Simulation summary

Within DFT-r2SCAN, SrPd$_{2}$Ge (Pmmn) is found to have a plasma frequency of 4.26 eV, a rms Fermi velocity of 6.05 ×10⁵ m/s, a resistivity times mean free path of 18.9 ×10⁻¹⁶ Ω m², a lowest plasma frequency of 1.25 eV, a highest plasma frequency of 5.25 eV and a resistivity times mean free path along best axis of 12.8 ×10⁻¹⁶ Ω m².

MnCoIrSn (F$\bar{4}$3m) was studied in DFT-r2SCAN, where its plasma frequency equals 4.91 eV, its rms Fermi velocity equals 6.79 ×10⁵ m/s, its resistivity times mean free path equals 14.7 ×10⁻¹⁶ Ω m² and its spin polarisation of current equals 86 %.

Within DFT-r2SCAN, Ca$_{2}$PdSn$_{3}$ (Cm) is found to have a plasma frequency of 3.07 eV, a rms Fermi velocity of 5.13 ×10⁵ m/s, a resistivity times mean free path of 29.1 ×10⁻¹⁶ Ω m², a lowest plasma frequency of 2.56 eV, a highest plasma frequency of 3.64 eV and a resistivity times mean free path along best axis of 20.3 ×10⁻¹⁶ Ω m².

La4GeBiN (Cmcm) was studied in r2SCAN+rVV10, where its plasma frequency equals 2.16 eV, its rms Fermi velocity equals 3.26 ×10⁵ m/s, its resistivity times mean free path equals 36.6 ×10⁻¹⁶ Ω m², its lowest plasma frequency equals 1.55 eV, its highest plasma frequency equals 2.47 eV and its resistivity times mean free path along best axis equals 29.8 ×10⁻¹⁶ Ω m².

AuGeS (Pca2$_{1}$) was studied in DFT-r2SCAN, where its plasma frequency equals 2.83 eV, its rms Fermi velocity equals 4.58 ×10⁵ m/s, its resistivity times mean free path equals 30.7 ×10⁻¹⁶ Ω m², its lowest plasma frequency equals 2.27 eV, its highest plasma frequency equals 3.52 eV and its resistivity times mean free path along best axis equals 21.3 ×10⁻¹⁶ Ω m².

Within DFT-r2SCAN, CaY$_{2}$Au$_{6}$ (P6/mmm) is found to have a plasma frequency of 4.84 eV, a rms Fermi velocity of 6.11 ×10⁵ m/s, a resistivity times mean free path of 13.8 ×10⁻¹⁶ Ω m², a lowest plasma frequency of 3.70 eV, a highest plasma frequency of 5.31 eV and a resistivity times mean free path along best axis of 11.8 ×10⁻¹⁶ Ω m².

La$_{2}$ScRh$_{4}$As$_{3}$ (P$\bar{4}$m2) was studied in DFT-r2SCAN, where its plasma frequency equals 2.10 eV, its rms Fermi velocity equals 2.27 ×10⁵ m/s, its resistivity times mean free path equals 28.1 ×10⁻¹⁶ Ω m², its lowest plasma frequency equals 1.68 eV, its highest plasma frequency equals 2.28 eV and its resistivity times mean free path along best axis equals 24.1 ×10⁻¹⁶ Ω m².

Within DFT-r2SCAN, SrNb$_{3}$S$_{6}$ (P6$_{3}$/mcm) is found to have a plasma frequency of 2.00 eV, a rms Fermi velocity of 2.93 ×10⁵ m/s, a resistivity times mean free path of 37.6 ×10⁻¹⁶ Ω m², a lowest plasma frequency of 0.65 eV, a highest plasma frequency of 2.40 eV and a resistivity times mean free path along best axis of 26.5 ×10⁻¹⁶ Ω m².

Within DFT-r2SCAN, LaMgGa$_{2}$ (Pnma) is found to have a plasma frequency of 2.67 eV, a rms Fermi velocity of 3.90 ×10⁵ m/s, a resistivity times mean free path of 29.6 ×10⁻¹⁶ Ω m², a lowest plasma frequency of 2.39 eV, a highest plasma frequency of 3.07 eV and a resistivity times mean free path along best axis of 21.8 ×10⁻¹⁶ Ω m².

Within DFT-r2SCAN, Y$_{2}$RuRhGe$_{2}$ (Pmc2$_{1}$) is found to have a plasma frequency of 2.33 eV, a rms Fermi velocity of 2.86 ×10⁵ m/s, a resistivity times mean free path of 28.0 ×10⁻¹⁶ Ω m², a lowest plasma frequency of 1.79 eV, a highest plasma frequency of 2.99 eV and a resistivity times mean free path along best axis of 17.1 ×10⁻¹⁶ Ω m².

MoCr10C3 (Fm-3m) was studied in DFT-r2SCAN, where its plasma frequency equals 0.84 eV, its rms Fermi velocity equals 0.81 ×10⁵ m/s and its resistivity times mean free path equals 62.0 ×10⁻¹⁶ Ω m².

Within DFT-r2SCAN, Hf2FeCo (Fm-3m) is found to have a plasma frequency of 4.60 eV, a rms Fermi velocity of 5.40 ×10⁵ m/s, a resistivity times mean free path of 12.9 ×10⁻¹⁶ Ω m² and a spin polarisation of current of 55 %.

SrLa$_{2}$Mg$_{9}$ (R$\bar{3}$m) was studied in DFT-r2SCAN, where its plasma frequency equals 3.04 eV, its rms Fermi velocity equals 3.52 ×10⁵ m/s, its resistivity times mean free path equals 20.2 ×10⁻¹⁶ Ω m², its lowest plasma frequency equals 2.98 eV, its highest plasma frequency equals 3.07 eV and its resistivity times mean free path along best axis equals 19.8 ×10⁻¹⁶ Ω m².

Ba2PtCuAl4 (Amm2) was studied in DFT-r2SCAN, where its plasma frequency equals 3.75 eV, its rms Fermi velocity equals 5.00 ×10⁵ m/s, its resistivity times mean free path equals 19.0 ×10⁻¹⁶ Ω m², its lowest plasma frequency equals 2.65 eV, its highest plasma frequency equals 4.33 eV and its resistivity times mean free path along best axis equals 14.8 ×10⁻¹⁶ Ω m².

Within DFT-r2SCAN, AgAu5 (Cmmm) is found to have a plasma frequency of 8.24 eV, a rms Fermi velocity of 13.0 ×10⁵ m/s, a resistivity times mean free path of 9.72 ×10⁻¹⁶ Ω m², a lowest plasma frequency of 8.14 eV, a highest plasma frequency of 8.32 eV and a resistivity times mean free path along best axis of 9.48 ×10⁻¹⁶ Ω m².

La2Ni4AgSb3 (P-4m2) was studied in DFT-r2SCAN, where its plasma frequency equals 3.19 eV, its rms Fermi velocity equals 4.24 ×10⁵ m/s, its resistivity times mean free path equals 22.1 ×10⁻¹⁶ Ω m², its lowest plasma frequency equals 1.79 eV, its highest plasma frequency equals 3.70 eV and its resistivity times mean free path along best axis equals 16.7 ×10⁻¹⁶ Ω m².

Within DFT-r2SCAN, MnFeIrAl (F$\bar{4}$3m) is found to have a plasma frequency of 3.53 eV, a rms Fermi velocity of 3.84 ×10⁵ m/s and a resistivity times mean free path of 16.2 ×10⁻¹⁶ Ω m².

Within DFT-r2SCAN, Pd$_{2}$AgAs (P4/mmm) is found to have a plasma frequency of 5.63 eV, a rms Fermi velocity of 7.58 ×10⁵ m/s, a resistivity times mean free path of 12.3 ×10⁻¹⁶ Ω m², a lowest plasma frequency of 5.06 eV, a highest plasma frequency of 6.62 eV and a resistivity times mean free path along best axis of 9.50 ×10⁻¹⁶ Ω m².

ordered Hf$_{0.5}$Zr$_{0.5}$C (P4/mmm) was studied in DFT-r2SCAN, where its plasma frequency equals 3.21 eV, its rms Fermi velocity equals 6.45 ×10⁵ m/s, its resistivity times mean free path equals 32.4 ×10⁻¹⁶ Ω m², its lowest plasma frequency equals 3.15 eV, its highest plasma frequency equals 3.32 eV and its resistivity times mean free path along best axis equals 29.1 ×10⁻¹⁶ Ω m².